We ran r²SCAN on Sc2InAl (P4/mmm) and found that its plasma frequency is 3.56 eV, its rms Fermi velocity is 4.26 ×10⁵ m/s, its resistivity times mean free path is 17.9 ×10⁻¹⁶ Ω m², its lowest plasma frequency is 3.51 eV, its highest plasma frequency is 3.59 eV and its resistivity times mean free path along best axis is 17.6 ×10⁻¹⁶ Ω m². We ran r²SCAN on CaLa3Al2 intermetallic (Pmc2_1, No. 26) and found that its plasma frequency is 1.82 eV, its rms Fermi velocity is 2.01 ×10⁵ m/s, its resistivity times mean free path is 31.5 ×10⁻¹⁶ Ω m², its lowest plasma frequency is 1.59 eV, its highest plasma frequency is 2.13 eV and its resistivity times mean free path along best axis is 23.0 ×10⁻¹⁶ Ω m². We ran r²SCAN on Y3MgRh8 intermetallic (R3m, No. 160) and found that its plasma frequency is 3.85 eV, its rms Fermi velocity is 4.22 ×10⁵ m/s, its resistivity times mean free path is 14.6 ×10⁻¹⁶ Ω m², its lowest plasma frequency is 3.59 eV, its highest plasma frequency is 3.97 eV and its resistivity times mean free path along best axis is 13.8 ×10⁻¹⁶ Ω m². When Sr2PdAs2 (C2/m) is calculated with r2SCAN+rVV10, the plasma frequency is 2.42 eV, the rms Fermi velocity is 3.60 ×10⁵ m/s, the resistivity times mean free path is 34.6 ×10⁻¹⁶ Ω m², the lowest plasma frequency is 0.94 eV, the highest plasma frequency is 3.67 eV and the resistivity times mean free path along best axis is 17.7 ×10⁻¹⁶ Ω m². When hafnium zinc carbide (Hf2ZnC) (R3m, No. 160) is calculated with r²SCAN, the plasma frequency is 3.98 eV, the rms Fermi velocity is 3.79 ×10⁵ m/s, the resistivity times mean free path is 13.6 ×10⁻¹⁶ Ω m², the lowest plasma frequency is 2.56 eV, the highest plasma frequency is 4.52 eV and the resistivity times mean free path along best axis is 11.2 ×10⁻¹⁶ Ω m². We ran r2SCAN+U on calcium manganese oxide (CaMn4O8) (R-3m, No. 166) and found that its plasma frequency is 0.61 eV, its rms Fermi velocity is 1.11 ×10⁵ m/s, its resistivity times mean free path is 156 ×10⁻¹⁶ Ω m², its lowest plasma frequency is 0.41 eV, its highest plasma frequency is 0.69 eV and its resistivity times mean free path along best axis is 129 ×10⁻¹⁶ Ω m². We ran r²SCAN on La4Ag3Ga2 (P-3m1) and found that its plasma frequency is 2.54 eV, its rms Fermi velocity is 2.50 ×10⁵ m/s, its resistivity times mean free path is 21.1 ×10⁻¹⁶ Ω m², its lowest plasma frequency is 2.31 eV, its highest plasma frequency is 2.65 eV and its resistivity times mean free path along best axis is 19.1 ×10⁻¹⁶ Ω m². We ran r²SCAN on Au5Sb (P4/mmm) and found that its plasma frequency is 5.88 eV, its rms Fermi velocity is 10.1 ×10⁵ m/s, its resistivity times mean free path is 14.9 ×10⁻¹⁶ Ω m², its lowest plasma frequency is 5.69 eV, its highest plasma frequency is 6.24 eV and its resistivity times mean free path along best axis is 13.6 ×10⁻¹⁶ Ω m².